crystal	space group	system	method	remark	result
La2MgMnO6	C2/m	-	r2SCAN+U	-	electrons per atom (filled shells, O 2p) 5.0; band centre from the valence band top (filled shells, O 2p) -1.93 eV
Mg4YSc3Ir2	Amm2	-2.25% biaxial strain in the (010) plane	GGA-PBEsol	without LO-TO splitting	highest zone-center phonon frequency 268 cm-1